According to r2SCAN meta-GGA, Ba2Cu5O10 [P2/m] has a net spin moment of 0.06 μB per atom.

According to HSEsol, Mn3TeO6 (manganese orthotellurate) [R-3] has a net spin moment of 1.50 μB per atom.

According to r2SCAN meta-GGA, CN3Ti4 [Pm-3m] has a net spin moment of 0.00 μB per atom.

At the r2SCANh level, CuV2O6 [P-1] (remark: the magnetic order is undecided) shows a net spin moment of 0.11 μB per atom.

According to r2SCAN+U, nickel platinum oxide (Ni2PtO4) [P2221] has a net spin moment of 0.00 μB per atom.

According to r2SCAN meta-GGA, intermetallic DyAuAl [Pnma] (remark: 4f moments left out) has a net spin moment of 0.00 μB per atom.

According to r2SCAN+U, potassium thallium neptunium fluoride (KTl2NpF8) [I-4m2] has a net spin moment of 0.17 μB per atom.

At the HSEsol level, stannite silver zinc tin sulfide shows a net spin moment of 0.00 μB per atom.

According to GGA-PBEsol, strontium iron molybdenum sulfide (Sr2FeMoS6) [Fm-3m] has a net spin moment of 0.31 μB per atom.

At the r2SCAN meta-GGA level, rubidium cobalt oxide (RbCo3O6) [C2/m] shows a net spin moment of 0.20 μB per atom.

At the r2SCAN meta-GGA level, Ba3Cu2Al2F16 [P21] shows a net spin moment of 0.00 μB per atom.

According to TASK, intermetallic Ta2VFe [P4/mmm] (remark: doubtful) has a net spin moment of 0.06 μB per atom.